Calculated properties

| Formula | Symmetry | System | Theory | Remark | Result |
|---|---|---|---|---|---|
| Li₃BS₃ | Pnma, orthorhombic | Cr-for-Li substitution (CrLi), site 8d at 0.17 0.51 0.6 | DFT-HSE06 | further charges may be stable | charge-state transition level (2+/+) referenced to the VBM 0.48 eV; charge-state transition level (2+/+) under the CBM 3.65 eV; charge-state transition level (+/0) referenced to the VBM 2.29 eV; charge-state transition level (+/0) under the CBM 1.84 eV; charge-state transition level (0/-) referenced to the VBM 3.88 eV; charge-state transition level (0/-) under the CBM 0.25 eV |
| Ti₆BAs₂ | P-62m, hexagonal | - | DFT-r2SCAN | - | resistivity × MFP, worst axis 75.9 ×10⁻¹⁶ Ω m² |
| Li₂Sr₄Ca₇Si₄S₁₄ | P-3m1, trigonal | - | r2SCAN+rVV10 | - | modulus of rigidity 37 GPa; Young modulus 92 GPa |
| ScFe2In | Pmma | - | DFT-r2SCAN | - | mean Bader effective charge QB of Sc 1.48 e; mean Bader effective charge QB of Fe -0.39 e; mean Bader effective charge QB of In -0.69 e |
| Pd₆Cu₂Sn | C2/m, monoclinic | - | DFT-r2SCAN | - | 400–700 nm absorption cross section per volume of a sphere in water in the small-particle limit 19 μm²/μm³; 700–1350 nm absorption cross section per volume of a sphere in water in the small-particle limit 3.7 μm²/μm³ |
| SrHN(110) surface | I4mm, tetragonal | 7.9 Å film | DFT-HSE06 | doubtful: the cell's symmetry or starting geometry may have kept it from a lower structure | surface IP 2.69 eV |
| scheelite LuNbO4 | I41/a | F on O's site | r2SCAN with HSE06 band edges | - | zero-phonon line for hole capture in charge state 0 4.12 eV; relaxation energy for hole capture in charge state 0 0.96 eV; average phonon energy ⟨ħω⟩ for hole trapping at a defect of charge 0 73 meV; lower bound on the Huang–Rhys factor S for hole capture in charge state 0 13.2; classical energy barrier for hole capture by multiphonon emission at charge 0 2.59 eV; luminescence band maximum for radiative capture of a hole by the defect with charge 0 3.16 eV |
| CsMnIO₆ | P2₁/m, monoclinic | - | r2SCAN+U | - | formation enthalpy -1.13 eV atom⁻¹ |